DFT results

Y3BiO6 [R-3], (0001) surface
functional: r²SCAN
remark: about 0.5 eV more on a face of like energy
surface semilocal ionization energy: 3.80 eV
surface EA (semi-local DFT): 0.65 eV

RbScW2O8 [P2/c], (010) surface
functional: r2SCAN+rVV10
surface semilocal ionization energy: 7.00 eV
surface EA (semi-local DFT): 3.37 eV

NaSiBO4(100) surface [I-4, no. 82]
functional: r2SCAN+rVV10
remark: a learned potential puts a cut that couldn't be used 0.12 J/m² lower
surface semilocal ionization energy: 8.80 eV
surface EA (semi-local DFT): 2.18 eV

Ba3In2O5Cl2(100) surface [I4/mmm, no. 139], atoms: as cut, against: CdTe
functional: r2SCAN+rVV10
surface semilocal ionization energy: 4.31 eV
surface EA (semi-local DFT): 2.08 eV